Simulation summary

MACE-MPA-0+D3(BJ) (machine-learned potential) run on Ca6SO2Cl6 (space group P-31m, no. 162) finished: cell volume = 335.0 Å³, number of atoms in the cell = 15
r2SCAN+rVV10 run on Cs2TlTaS4 (cesium thallium tantalum sulfide) (space group Aem2, no. 39) finished: cell volume (32 atoms) = 1060 Å³, volume per atom = 33.13 Å³
DFT-r2SCAN run on WRuIr2O8 (tungsten ruthenium iridium oxide) (space group Cmm2, no. 35) finished: cell volume (Z = 2) = 262.5 Å³
SevenNet-0 (machine-learned potential) run on Na6AsBi (space group P-6m2) finished: cell volume (8 atoms) = 231.1 Å³
r2SCAN+D4 run on C15 YRh2 finished: cell volume (Z = 8) = 417.8 Å³
DFT-r2SCAN run on Ni3ZnGaGe (nickel zinc gallium germanide) (space group P-6m2, no. 187) finished: cell volume = 82.80 Å³, number of atoms in the cell = 6
DFT-r2SCAN run on ScPaV2O8 (scandium protactinium vanadium oxide) (space group I-4, no. 82) finished: cell volume (24 atoms) = 268.8 Å³
DFT (LDA) run on ScNi2Sb (scandium nickel antimonide) (space group Fm-3m, no. 225) finished: cell volume (Z = 4) = 227.2 Å³
PET-MAD-S 1.6 (machine-learned potential) run on calcite-type GaBO3 finished: cell volume (hexagonal axes, 30 atoms) = 257.6 Å³
r2SCAN+U+rVV10 run on hexagonal delafossite CuScO2 finished: cell volume (Z = 2) = 101.1 Å³, volume per atom = 12.64 Å³
DFT-r2SCAN run on Mg3TiO5 (magnesium titanium oxide) (space group P3, no. 143) finished: cell volume (Z = 3) = 267.3 Å³
MS2 run on TiMnIrGe (titanium manganese iridium germanide) (space group F-43m, no. 216) finished: cell volume (16 atoms) = 211.9 Å³
DFT-HSE06 run on AlMo5 (space group Cmmm) finished: cell volume = 183.4 Å³, number of atoms in the cell = 12, volume per atom = 15.28 Å³
SevenNet-0 (machine-learned potential) run on Nb-Ta-V compound Nb2TaV3 (space group R-3m, no. 166) finished: cell volume (hexagonal axes) = 290.8 Å³, number of atoms in the cell = 18, volume per atom = 16.15 Å³
r2SCAN+rVV10 run on Y6NiSb2 (yttrium nickel antimonide) (space group P-62m, no. 189) finished: cell volume (Z = 1) = 241.0 Å³
PET-OMat-S (machine-learned potential) run on CaInAl2As (calcium indium aluminum arsenide) (space group P3m1, no. 156) finished: cell volume = 122.5 Å³, number of atoms in the cell = 5
DFT-HSE06 run on InGaTe2 (space group Pnnm) finished: cell volume (16 atoms) = 577.1 Å³
SevenNet-0 (machine-learned potential) run on HfSiO4 (space group P2, no. 3) finished: cell volume (18 atoms) = 307.0 Å³
DFT-PBE run on LaLuO3 (lanthanum lutetium oxide) (space group P3m1, no. 156) finished: cell volume (Z = 1) = 73.22 Å³, volume per atom = 14.64 Å³
DFT (LDA) run on 3C-SiC (space group F-43m) finished: cell volume = 80.60 Å³, number of formula units Z = 4
DFT-r2SCAN run on Zr3BiN (zirconium bismuth nitride) (space group Cmcm, no. 63) finished: cell volume = 379.4 Å³, number of atoms in the cell = 20
DFT-r2SCAN run on BaPdNiAl5 (space group Imm2) finished: cell volume = 305.3 Å³, number of atoms in the cell = 16
DFT-PBE run on HfZrIrGe (space group Pmmn) finished: cell volume (8 atoms) = 150.5 Å³, volume per atom = 18.81 Å³
HISS run on Pd5Ag (space group C2/m) finished: cell volume = 184.6 Å³, number of atoms in the cell = 12